{"formula": "ScZr₅Zn₄", "sg": "No. 123", "xc": "r²SCAN", "permittivity at 633 nm (ε1)": 3.4, "permittivity at 633 nm (ε2)": 26}
{"formula": "GaAs/In₀.₇₅Al₀.₂₅P grown on GaAs(001)", "xc": "HSE06 with spin–orbit coupling", "electron barrier from the first layer into the second [eV]": 0.198, "hole barrier from the first layer into the second [eV]": 0.501, "calculated first layer's gap [eV]": 1.304, "calculated second layer's gap [eV]": 2.002}
{"formula": "Al₄P₂AsSb", "sg": "No. 156", "xc": "GGA-PBEsol", "volume [Å³ per atom]": 23.0}
{"formula": "R-3m LiPb(01-12) on I-42d AgAlS2(101)", "xc": "r²SCAN+rVV10", "remark": "this method failed a lab check: work of separation", "work of separation [J/m²]": 0.923}
{"formula": "HfRhPdPt", "sg": "No. 47", "xc": "r²SCAN", "states at the Fermi level per eV per atom of its element (Hf 5d)": 0.19, "states at the Fermi level per eV per atom of its element (Rh 4d)": 1.29, "states at the Fermi level per eV per atom of its element (Pd 4d)": 0.79, "states at the Fermi level per eV per atom of its element (Pt 5d)": 0.78}
{"formula": "Ag₈Au₂Zn₃", "sg": "No. 2", "xc": "r²SCAN", "electrons per atom (filled shells, Ag 4d)": 9.9, "band centre from the Fermi level (filled shells, Ag 4d) [eV]": -4.90, "electrons per atom (filled shells, Au 5d)": 9.8, "band centre from the Fermi level (filled shells, Au 5d) [eV]": -4.38, "electrons per atom (filled shells, Zn 3d)": 10, "band centre from the Fermi level (filled shells, Zn 3d) [eV]": -7.70}
{"formula": "CaIr₂As₂", "sg": "No. 129", "xc": "r²SCAN", "states at the Fermi level per eV per atom of its element (Ca 3d)": 0.24, "states at the Fermi level per eV per atom of its element (Ir 5d)": 0.37, "states at the Fermi level per eV per atom of its element (As 4s)": 0.044, "states at the Fermi level per eV per atom of its element (As 4p)": 0.25}
{"formula": "Fm-3m Co2MnAl(100) on I4/mmm KrF2(101)", "xc": "r²SCAN+rVV10 with HSE06 band edges", "remark": "this method failed a lab check: a barrier's change between two metals on one substrate", "hole barrier [eV]": 4.22}
{"formula": "TiTaGaC", "sg": "No. 164", "case": "(0001)-plane biaxial strain: -3%", "xc": "MACE-MPA-0 (machine-learned potential)", "lowest optical phonon at the zone centre (negative if imaginary) [cm⁻¹]": 72.32}
{"formula": "PdSn–N-terminated diamond(110) interface", "xc": "r²SCAN", "interface energy [J/m²]": 6.83}
{"formula": "BaYTe₂F", "sg": "No. 123", "xc": "r²SCAN+rVV10", "rms displacement along one axis at 298 K (Ba) [Å]": 0.143, "rms displacement along one axis at 298 K (Y) [Å]": 0.088, "rms displacement along one axis at 298 K (Te) [Å]": 0.121, "rms displacement along one axis at 298 K (F) [Å]": 0.143}
{"formula": "Cu2WS4", "sg": "P-42m", "case": "at 300 K", "xc": "r²SCAN+rVV10", "lattice thermal conductivity [W/(m K)]": 7.5, "isotopically pure lattice thermal conductivity [W/(m K)]": 7.5, "lattice thermal conductivity in 100 nm grains [W/(m K)]": 4.5, "lattice thermal diffusivity [mm²/s]": 4.4, "isochoric heat capacity [MJ/(m³ K)]": 1.71, "heat capacity weighted anharmonic linewidth percent of frequency": 1.5}